First-principles data

| formula | symmetry | functional | remark | result |
|---|---|---|---|---|
| CuZr | Cmcm | AM05 | - | unit-cell volume 134.7 Å³; number of atoms in the cell 8 |
| Al2BAs3 | P3m1 | PET-MAD-S 1.6 (machine-learned potential) | - | unit cell volume (Z = 1) 119.1 Å³; volume per atom 19.86 Å³ |
| Li₅Mn₇O₁₂ | C2 | PBE+U | - | cell volume V 472.3 Å³; number of formula units Z 2 |
| Co₆ZnGaGe₄ | P6/mmm | HSE12s | doubtful: the cell isn't fully relaxed | unit cell volume 192.8 Å³; number of atoms in the cell 12 |
| GdAlTe₂ | P1 | r²SCAN | - | unit cell volume 109.1 Å³; number of atoms in the cell 4 |
| InGa₂BAs₄ | R3m | GFN1-xTB (tight binding) | - | unit cell volume (hexagonal axes) 519.1 Å³; number of atoms in the cell 24 |
| AgGa₂ZrO₆ | Pc | r²SCAN | - | unit cell volume 913.6 Å³; number of atoms in the cell 80 |
| VCu₃ | Fm3̄m | LDA | - | cell volume (Z = 4) 181.0 Å³; volume per atom 11.32 Å³ |
| VS₂H | R3m | r2SCAN+D3(BJ) | - | unit-cell volume (hexagonal axes, 12 atoms) 156.6 Å³ |
| Sr₃AsN | P2₁/m | r2SCAN+rVV10 | - | unit cell volume 311.5 Å³; number of atoms in the cell 10; volume per atom 31.15 Å³ |
| Nb₄AlN₃ | P6₃/mmc | MACE-MPA-0 (machine-learned potential) | - | unit cell volume 202.1 Å³; number of atoms in the cell 16; volume per atom 12.63 Å³ |
| CuPt-ordered Ga₂PAs | R3m | GFN1-xTB (tight binding) | - | unit cell volume (hexagonal axes) 277.9 Å³; number of formula units Z 3 |
| Mg₃SbAsP₄ | P4̄3m | WC | - | unit cell volume 218.1 Å³; number of atoms in the cell 9 |
| zincblende CoN | - | MS-PBEl | - | unit cell volume 75.76 Å³; number of atoms in the cell 8 |
| CsKPdC2 | P41212 | PBEsol | - | unit-cell volume 1036 Å³; number of atoms in the cell 40 |
| Pb₄SnS₅ | I4/mmm | PBE | - | conventional cell volume (20 atoms) 535.6 Å³; volume per atom 26.78 Å³ |
| KBiO₂ | R3̄m | PBE+D3(BJ) | - | unit cell volume (hexagonal axes) 212.5 Å³; number of formula units Z 3; volume per atom 17.70 Å³ |
| Ca₂MgV₂O₈·2H₂O | P1̄ | r²SCAN | - | conventional cell volume 199.9 Å³; number of formula units Z 1; volume per atom 10.52 Å³ |
| MoZn₆ | Fm3̄m | PET-MAD-S 1.6 (machine-learned potential) | - | volume of the unit cell (28 atoms) 441.0 Å³; volume per atom 15.75 Å³ |
| MgMnNi₂C | P4/mmm | LDA | not the ground state | unit cell volume 52.87 Å³; number of formula units Z 1 |
| SrAl₂Te₄ | I422 | r²SCAN | - | unit cell volume (14 atoms) 474.0 Å³ |
| MgCdHfGeO₆ | R3 | PBEsol | - | unit cell volume (hexagonal axes) 330.6 Å³; number of atoms in the cell 30; volume per atom 11.02 Å³ |
| BaCa₃O₄ | Pm3̄m | SCAN+rVV10 | - | unit-cell volume 128.2 Å³; number of formula units Z 1; volume per atom 16.02 Å³ |
| BaSn₂S₃ | I4/mmm | HSE06 | - | cell volume (Z = 2) 332.4 Å³ |
| Cu₂MoSe₄ | Aem2 | rev-vdW-DF2 | doubtful: it relaxed to a cell whose proportions differ from the given one's by over 8% | unit cell volume 613.3 Å³; number of formula units Z 4 |
| Cu₂VO₄ | I4₁/amd | r²SCAN | - | cell volume V 312.8 Å³; number of atoms in the cell 28; volume per atom 11.17 Å³ |
| LiCuS | Ibam | r2SCAN+rVV10 | - | volume of the conventional unit cell 362.6 Å³; number of formula units Z 8 |
| Ba₂SrCaS₄ | Cmmm | HSE06 | - | conventional cell volume 470.6 Å³; number of atoms in the cell 16 |
| VNbS4 | P2/m | PBEsol | - | cell volume V 103.4 Å³; number of formula units Z 1 |
| Ca₆YTe₈ | Fm3̄m | r2SCAN+rVV10 | - | volume of the conventional unit cell 2006 Å³; number of formula units Z 4; volume per atom 33.43 Å³ |
| Tm3Lu3AuBi2 | P-62m | r²SCAN | - | unit cell volume (Z = 1) 242.3 Å³; volume per atom 26.92 Å³ |
| SbSe₂ | R3̄m | HSE06+D3(BJ) | - | cell volume (hexagonal axes) 443.0 Å³; number of atoms in the cell 18; volume per atom 24.61 Å³ |